With r2SCAN, we obtain for Pd5CuAu2 (space group I4/mmm) (remark: metallic, and in good metals electrons carry most of the heat) a Wiedemann–Franz estimate of κe at T = 300 K of 130 W/mK, a Pugh ratio (K/G) of 3.38, a longitudinal acoustic velocity of 4.26 km s⁻¹, a transverse sound velocity of 1.96 km s⁻¹, an average sound velocity of 2.21 km s⁻¹, a Debye temperature (ΘD) of 266 K and an amorphous limit of the lattice thermal conductivity of 0.74 W/mK.
With PET-OMat-S (machine-learned potential), we obtain for Ru₁₂Al₂Ga (space group #87) an incompressibility of 247 GPa.
Calculations on C₄H₁₀BClN₂O (space group #2) with r²SCAN + SOC yield a spin-orbit-induced spin splitting in the valence band of 0.00 meV, a linear-in-k valence-band spin-splitting parameter of 0.00 eV Å, a conduction-band spin splitting Δc of 0.00 meV and a spin-splitting parameter α of the conduction band of 0.00 eV Å.
With r2SCAN, we obtain for Lu₃PO₃ (space group #12) an electric field gradient (EFG) Vzz at phosphorus nuclei of 1.12 ×10²¹ V/m² and a η of the EFG at P of 0.38.
With r²SCAN+U, we obtain for Na₂CuMnO₄ (space group #10) an effective hole mass along a direction tilted 2° from the c axis of 1.6 m₀, a hole mass along the b-axis of 7.9 m₀ and a hole effective mass at 2° from the normal to the bc plane of 17 m₀.
Calculations on Hf₄C₂AsSe (space group #187) (-2.25% biaxial strain in the (0001) plane) with SevenNet-0 (machine-learned potential) yield an E(ε) − E(0) of 12.23 meV/atom and a direction-averaged in-plane stress σip (positive for tension) of -5.515 GPa.
With r²SCAN + SOC, we obtain for V₂Co₃Pt₄ (space group #12) a magnetic polarization J (spin only) of 0.39 T.
Calculations on interstitial Se in Zn2SnSe4 (space group I-4) with r²SCAN+rVV10 with HSE06 band edges yield an E_ZPL (electron capture, initial charge +1) of 1.24 eV, an E_rel (e⁻ capture at q = +1) of 0.46 eV, an avg. phonon energy (e⁻ capture at q = +1) of 17 meV, a lower bound on the electron–phonon coupling strength (Huang–Rhys S) for electron capture at defect charge +1 of 26.3, a classical activation energy for non-radiative electron capture by a centre of charge +1 of 0.33 eV and a peak photon energy emitted if electron capture by the +1 charge state is radiative of 0.78 eV.
With r2SCAN, we obtain for Ag₅In₂Sn (space group #139) an Ag 4d PDOS at EF (states/eV/Ag atom) of 0.047, an In 5s PDOS at EF (states/eV/In atom) of 0.14, an In 5p PDOS at EF (states/eV/In atom) of 0.36, a Sn 5s PDOS at EF (states/eV/Sn atom) of 0.13 and a Sn 5p PDOS at EF (states/eV/Sn atom) of 0.45.
Calculations on electrons in chalcopyrite ZnGeSb2 (space group I-42d) with HSE06 + SOC yield a maximum S²σ/τ at 300 K of 14 ×10¹⁰ W/(m K² s), a maximum S²σ/τ at 600 K of 47 ×10¹⁰ W/(m K² s) and a maximum S²σ/τ at 900 K of 82 ×10¹⁰ W/(m K² s).
Calculations on LiInMn2Sn2 (space group Imma) with HSE12s yield an electronic density of states near the Fermi level (within about 0.4 eV) of 0.302 states/eV per atom and a maximum local spin moment of 4.623 μB.
With r²SCAN+rVV10 with HSE06 band edges, we obtain for Fm-3m Pt(110) on Pnma YScO3(100) (remark: this method failed a lab check: a barrier's change between two metals on one substrate) a Schottky barrier Φn of 3.59 eV and a Schottky barrier Φp of 2.71 eV.